DFT results

K4Zn2GeSi in Amm2 / r2SCAN shifted to the HSE06 gap / refractive index at 589 nm (along a) 4.98 / refractive index at 589 nm (along b) 3.14 / refractive index at 589 nm (along c) 4.63
ZnBeTe2 in R3m / r2SCAN shifted to the HSE06 gap+SOC / refractive index at 589 nm (across c) 2.84 / refractive index at 589 nm (along c) 2.88
Sr4SbS2 in Cmcm / r2SCAN+rVV10 shifted to the HSE06 gap / refractive index at 589 nm (along a) 2.71 / refractive index at 589 nm (along b) 2.41 / refractive index at 589 nm (along c) 2.45
KLaI4 in P2/m / r2SCAN+rVV10 shifted to the HSE06 gap / refractive index at 589 nm (at 53° from c) 1.95 / refractive index at 589 nm (along b) 2.00 / refractive index at 589 nm (at 32° from a) 2.06